Simulation summary

Formula  Space group  System  observed  Theory  Remark  Result
MgZn2In2O6  R3m  -  -  r2SCAN  -  mean atomic volume 12.7 Å^3/atom
La substituting for Ni at the NiSi0.5Ge0.5(10-1)/Si0.5Ge0.5(111) interface  -  0.94×10¹⁴ per cm²  -  r2SCAN  another sort of site lies lower; an idealized interface; this method failed its lab check  segregation energy E_seg from the NiSi0.5Ge0.5 interior -4.23 eV; electron barrier change due to interface doping, Φ_Bn(doped) − Φ_Bn(clean) -0.01 eV
In3CrF6 (11-20)  R-3  top layer In, then In, 4 F, In and F  -  r²SCAN+U  -  surface relaxation Δz of the outer In atoms (relative to the slab center, outward positive) -1.10 Å
SrCaMg4Pt2  Amm2  -  -  r2SCAN  -  maximum ρλ over the transport axes 26.1 ×10⁻¹⁶ Ω m²
columbite-type SnO2  -  interstitial H atom  -  HSE06  -  transition level ε(0/+) measured from the VBM 3.11 eV; transition level ε(0/+) measured down from the CBM 0.02 eV
MgZrNi2  Fm-3m  -  -  LDA (VWN)  -  density of states within about 0.2 eV of the Fermi energy 0.706 states/eV per atom; avg. Fermi velocity v_F 4.594 10⁵ m/s
BeZnSi2P4  I-4  Si vacancy, site 2b at 0 0 0.5, in the growth that favours it most  -  r²SCAN with HSE06 band edges  further charges may be stable  formation energy with the Fermi level at midgap 2.48 eV
brannerite CdV2O6  -  at 300 K  -  r2SCAN  -  100 × F_cubic/F_harmonic at classical thermal displacements 15; four-phonon percentage of the total scattering rate of heat-carrying phonons 10; percentage contribution of tunneling to thermal conductivity 10
AgInP2Se6  P-31c  F on Se's site, in the growth that favours it most  -  r²SCAN+rVV10 with HSE06 band edges  -  formation energy E_f of the defect with charge +1 for a Fermi level at the top of the valence band 0.31 eV; formation energy E_f of the defect with charge -1 for a Fermi level at the top of the valence band 1.91 eV
Ag2CdSnSe3S (010)  P1  -  -  r2SCAN  -  surface energy per unit area 0.32 J m-2
AcAgF4  P4/mmm  -  -  r2SCAN  -  hole effective mass m_h* in the (001) plane 6.0 m₀; c-axis hole effective mass 35 m₀
K4W2O6S2·3H2O  C2/c  -  -  r2SCAN  -  O–H nearest-neighbor distance 0.97 Å; W–O nearest-neighbor distance 1.76 Å; W–S nearest-neighbor distance 2.24 Å; K–O nearest-neighbor distance 2.72 Å
Ti3InZn2  P4/mmm  -  -  PBEsol  -  incompressibility 118 GPa
AgSbTe  C2/m  -  -  r²SCAN+rVV10  -  width of the hyperbolic frequency range 0.00 eV; mean imaginary dielectric constant ε₂ due to interband transitions at wavelengths of 800 to 2500 nm 37
CdZnS2  P-4m2  -  -  r2SCAN  -  mean atomic volume 22.3 Å^3/atom
In10GaSn4  I4/m  -  -  r2SCAN  -  mean atomic volume 29.6 Å^3/atom
zircon-type LuVO4  I41/amd  -  band gap = 3.8 eV (single crystal)  HSE06  -  calculated electronic band gap 4.59 eV
Rh(SO4)F  P-1  -  -  r2SCAN  -  incompressibility 68 GPa
ZnTeO4  C2/c  -  -  HSE06  -  calculated smallest direct band-gap energy E_g,dir 3.50 eV; calculated E_g (with SOC) 3.47 eV; calculated smallest same-k valence-to-conduction gap with SOC 3.50 eV
K6LiFe24S26Cl  Pmm2  -  -  r²SCAN shifted to the HSE06 gap  -  calculated energy difference ΔE (absorption onset minus band gap) 0.00 eV; E_onset (direct absorption, α = 10/μm) 2.27 eV; optical absorption coefficient for vertical transitions at a wavelength of 589 nm 5.5 per μm; limiting efficiency of a 0.5-micrometre-thick solar cell based on the direct absorption spectrum 30.3 %
ullmannite-type IrSbSe  P213  holes  -  r²SCAN + spin-orbit coupling  -  Seebeck coefficient α for a doping density of 1e+18/cm³ at room temperature 548 uV/K; Seebeck coefficient α for a doping density of 1e+19/cm³ at room temperature 351 uV/K; Seebeck coefficient α for a doping density of 1e+20/cm³ at room temperature 169 uV/K; Seebeck coefficient α for a doping density of 1e+21/cm³ at room temperature 57 uV/K
BaNi3  R-3m  -2% uniaxial strain along [0001]  -  PET-OMat-S (machine-learned potential)  -  lowest zone-centre optic mode frequency (negative when imaginary) 50.25 cm⁻¹
rock-salt CeTe  -  -  -  r²SCAN+rVV10  -  Ce spin moment magnitude (with SOC) 1.19 μ_B; total spin magnetic moment with spin-orbit coupling 1.35 μB per formula unit
InTeI  P21/c  -  -  r²SCAN+rVV10  -  largest phonon frequency in the Brillouin zone 198 cm⁻¹; ω_LO,max at Γ 198 cm⁻¹; mean vibrational frequency 96 cm⁻¹; Debye temperature from the mean lattice vibrational frequency 183 K; widest gap in the phonon density of states 28 cm⁻¹; vibrational zero-point energy 17.8 meV per atom